DFT results

Al4GaInP6 [P3m1, no. 156]; PBEsol; cell volume V: 254.1 Å³; number of formula units Z: 1; volume per atom: 21.17 Å³
PbCs2ClI3Br2 [Fmm2, no. 42]; r²SCAN; cell volume V (36 atoms): 1515 Å³
Be2GeSiP4 [I-4]; SG4; cell volume V: 266.9 Å³; number of atoms in the cell: 16
CrCu3Te2Se2 [Cmm2]; PBEsol; cell volume V: 363.5 Å³; number of formula units Z: 2
ordered AlI0.5Br0.5 [Cm, no. 8]; r2SCAN+rVV10; cell volume V: 284.8 Å³; number of atoms in the cell: 8
BTe [Fmm2]; r2SCAN+D3(BJ); cell volume V: 335.0 Å³; number of formula units Z: 8
BeHg3Te4 [I-42m, no. 121]; HSE06+D3; cell volume V (16 atoms): 476.6 Å³
Nb5Ta3Si6 [Amm2, no. 38]; PBEsol; cell volume V: 439.4 Å³; number of formula units Z: 2; volume per atom: 15.69 Å³
Li5Zn2P3 [P3m1]; LAK; cell volume V (10 atoms): 148.2 Å³
HfB2 [Cmmm, no. 65]; PBEsol; cell volume V: 58.64 Å³; number of formula units Z: 2
PbHfO4 [Cmmm, no. 65]; PBE; cell volume V: 164.2 Å³; number of formula units Z: 2
GaMoNbSc [Cmm2, no. 35]; HSE03; cell volume V (Z = 2): 140.9 Å³
Cd2Si2SbPAs2 [C2, no. 5]; PBEsol; cell volume V (16 atoms): 390.1 Å³; volume per atom: 24.38 Å³
Ta2MoSi6 [C222]; PET-OMat-S (machine-learned potential); cell volume V (18 atoms): 257.3 Å³
Bi2Ca3Ba2O2 [P-4m2, no. 115]; HISS+SOC; cell volume V: 256.6 Å³; number of formula units Z: 1
In [Pm-3n, no. 223]; PET-MAD-S 1.6 (machine-learned potential); cell volume V: 214.3 Å³; number of atoms in the cell: 8